Within Boltzmann equation in r²SCAN+U, with K's mass set to 87.6, KNi₂CoO₆ (Cmcm) (temperature: 300, mass of: K, mass: 87.6) is found to have a relative coherence contribution to the lattice thermal conductivity at room temperature (BTE, r2SCAN+U, mass of one element modified) of 1.07 %, a 4ph share of the total scattering rate of heat-carrying phonons at room temperature (r2SCAN+U phonon BTE, mass substitution on one element) of 7.2 %, a mean free path Λ_50 at which the normalised cumulative κ_lat reaches 0.5 (r²SCAN+U BTE, one element's mass modified, T = 300 K) of 49.0 nm, a r²SCAN+U phonon BTE thermal conductivity in the a direction at room temperature with a modified mass for one atomic species of 58.01 W/mK, a lattice thermal conductivity along the b axis at room temperature (BTE, r2SCAN+U) with the atomic mass of one element modified of 68.10 W/mK and a κ_L along c at room temperature (r2SCAN+U BTE, modified mass for one element) of 1.48 W/mK.